{"compound": "Ni2CoSb6", "space_group": "P-31m", "method": "r2SCAN", "calculated band gap [eV]": 0.00}
{"compound": "Sn4AlCu3Ir2Hf5", "space_group": "Imm2", "method": "HSE06", "calculated band gap [eV]": 0.38}
{"compound": "Hf4GaS8", "space_group": "F-43m", "method": "r2SCAN", "reflectivity at 450 nm [%]": 26, "reflectivity at 550 nm [%]": 14, "reflectivity at 633 nm [%]": 11, "reflectivity at 650 nm [%]": 10}
{"compound": "Bi2Te3", "space_group": "P-3m1", "method": "r2SCAN + spin-orbit coupling", "remark": "The undoped crystal's own electrons and holes change the coefficient by 10 μV/K or more up to 10¹⁹ per cm³ at 300 K, up to 10²⁰ at 600 K and up to 10²⁰ at 900 K, and the second set's often at heavier doping and lower temperature too. Those values, of which some even have their sign reversed, hang on the gap, and on giving electrons and holes the same relaxation time. r2SCAN usually makes a gap too narrow. HSE06 gives these bands a gap of 0.11 eV", "thermoelectric power of the undoped crystal at 300 K with density-of-states scattering [uV/K]": -196, "thermoelectric power of the undoped crystal at 600 K with density-of-states scattering [uV/K]": -136, "thermoelectric power of the undoped crystal at 900 K with density-of-states scattering [uV/K]": -110}
{"compound": "Al2Ag5", "space_group": "Immm", "method": "r2SCAN", "400–700 nm absorption cross section per volume of a sphere in water in the small-particle limit [μm²/μm³]": 13, "700–1350 nm absorption cross section per volume of a sphere in water in the small-particle limit [μm²/μm³]": 2.7}
{"compound": "AgYCaTe3", "space_group": "P21/m", "method": "r2SCAN+rVV10", "VB1–VB2 splitting [eV]": 0.09}
{"compound": "Ga2N", "space_group": "C2221", "method": "r2SCAN", "magnetic moment per atom [μB per atom]": 0.00}
{"compound": "Cs3RbCd2Cl8", "space_group": "P-3m1", "method": "r2SCAN + spin-orbit coupling", "spin splitting ΔEVB [meV]": 0.00, "k-linear spin-splitting coefficient of the valence band [eV Å]": 0.00, "spin-splitting energy ΔE (CB) [meV]": 0.00, "linear spin-splitting coefficient of the conduction band [eV Å]": 0.00}
{"compound": "CoNi2W", "space_group": "Ama2", "method": "AM05", "DOS within ~0.4 eV of EF [states/eV per atom]": 0.806}
{"compound": "SrBr2·2H2O", "space_group": "C2/m", "method": "HSE06", "calculated Eg^dir [eV]": 5.75, "calculated SOC-corrected band gap [eV]": 5.67}
{"compound": "Ni3CoMg2", "space_group": "R-3m", "method": "r2SCAN", "E_form [eV per atom]": -0.11}
{"compound": "Ba2ZrS4", "space_group": "I4/mmm", "system": "on the r2SCAN+rVV10 structure", "method": "LC-ωPBE", "calculated Eg^dir [eV]": 6.08}
{"compound": "LiPdAu2O4", "space_group": "C2/m", "method": "r2SCAN", "ρ × λ (worst axis) [×10⁻¹⁶ Ω m²]": 59.7}
{"compound": "MnNi2S4", "space_group": "Imma", "method": "r2SCAN", "plasma energy [eV]": 2.59, "vF,rms [×10⁵ m/s]": 3.24, "product of resistivity and mean free path [×10⁻¹⁶ Ω m²]": 26.9, "smallest intraband plasma frequency [eV]": 2.48, "maximum Drude plasma frequency [eV]": 2.68, "electrical resistivity times electron mean free path (ρ·λ) for transport along the best axis [×10⁻¹⁶ Ω m²]": 24.0}
{"compound": "MnGeAs2", "space_group": "I-42d", "method": "PBE0", "calculated band gap [eV]": 2.39}
{"compound": "AlBeMnCr", "space_group": "F-43m", "method": "HSE06", "calculated single-spin-channel band gap [eV]": 0.77}
{"compound": "RbO(011)/Li2CN2(100) junction", "method": "r2SCAN+rVV10", "work of separation [J/m2]": 0.19, "shortest interatomic distance across the interface [Å]": 3.07, "interface dipole [eV]": -0.74}
{"compound": "AlCr4B6 MAB phase", "method": "r2SCAN", "G [GPa]": 193, "tensile modulus [GPa]": 453, "Poisson's ratio ν": 0.17, "ρ [g/cm³]": 5.33, "K [GPa]": 229, "AU": 0.06}
{"compound": "Cu2O", "space_group": "Fd-3m", "system": "holes", "method": "HSE06 + spin-orbit coupling", "(S²σ/τ)_max at T = 300 K [×10¹⁰ W/(m K² s)]": 10, "(S²σ/τ)_max at T = 600 K [×10¹⁰ W/(m K² s)]": 31, "(S²σ/τ)_max at T = 900 K [×10¹⁰ W/(m K² s)]": 54}
{"compound": "SnSeS", "space_group": "C2/m", "method": "HSE06", "electronic part of the relative permittivity (εel)": 7.03, "n": 2.65, "birefringence magnitude": 0.592, "reflectance in the transparent region below the gap": 0.205, "clamped-ion polarisability [Å³ per formula unit]": 12.0}
{"compound": "Bi2P4O13", "space_group": "C2/c", "method": "r2SCAN", "lattice vibrational free energy at 50 K [meV atom⁻¹]": 91, "lattice vibrational free energy at 100 K [meV atom⁻¹]": 89, "lattice vibrational free energy at 200 K [meV atom⁻¹]": 80, "lattice vibrational free energy at 298 K [meV atom⁻¹]": 64, "lattice vibrational free energy at 600 K [meV atom⁻¹]": -16, "lattice vibrational free energy at 1000 K [meV atom⁻¹]": -173}
{"compound": "AgRhSrP", "space_group": "P4/nmm", "method": "r2SCAN", "400–700 nm absorption cross section per volume of a sphere in water in the small-particle limit [μm²/μm³]": 28, "700–1350 nm absorption cross section per volume of a sphere in water in the small-particle limit [μm²/μm³]": 7.2}
{"compound": "amorphous O0.6Ga0.4", "system": "Cu interstitial (Cu_i), Δμ_Cu = 0 (fcc Cu), εF = ε_VBM, site-averaged", "method": "r2SCAN", "remark": "the same calculation in HSE06 failed its lab check; a learned potential made the glass", "formation energy of the defect with charge +3 [eV]": -1.41, "formation energy of the defect with charge +2 [eV]": -1.87, "formation energy of the defect with charge +1 [eV]": -0.68, "formation energy of the defect with charge -1 [eV]": 5.72}
{"compound": "Ba2I3Br", "space_group": "P-3m1", "method": "HSE06", "mean atomic volume [Å³ per atom]": 40.8}
{"compound": "MoYN2", "space_group": "Pnma", "method": "r2SCAN", "mean atomic volume [Å³ per atom]": 12.0}
{"compound": "Np2H2IBr3", "space_group": "P3m1", "method": "r2SCAN+rVV10", "effective mass of electrons [m_e]": 28.00}
{"compound": "In7Mg5Ba", "space_group": "Imm2", "method": "r2SCAN", "imaginary part of the interband dielectric function at 0.5 eV": 148, "imaginary part of the interband dielectric function at 0.75 eV": 92, "imaginary part of the interband dielectric function at 1 eV": 62, "imaginary part of the interband dielectric function at 1.25 eV": 39, "imaginary part of the interband dielectric function at 1.5 eV": 32, "imaginary part of the interband dielectric function at 2 eV": 27}
{"compound": "Co3Re", "space_group": "P63/mmc", "method": "PBEsol", "remark": "without LO-TO splitting", "ω_max(Γ) [cm⁻¹]": 285}
{"compound": "amorphous Ge42P8Se31Te19", "method": "r2SCAN+rVV10", "remark": "a learned potential made the glass; this method failed its lab check; its conductivities tend to be low", "Allen–Feldman κ at 600 K [W m⁻¹ K⁻¹]": 0.172}
{"compound": "PuK3O4", "space_group": "Cmmm", "method": "r2SCAN+U", "mean atomic volume [Å³ per atom]": 17.6}
{"compound": "NiY2Ge2", "space_group": "C2/m", "method": "rVV10", "DOS within ~0.4 eV of EF [states/eV per atom]": 0.656}
{"compound": "TiTl3F6", "space_group": "Immm", "method": "r2SCAN+U", "absolute difference between majority- and minority-spin VBM energies [eV]": 2.88, "conduction band edge splitting ΔEc between spin channels [eV]": 0.02}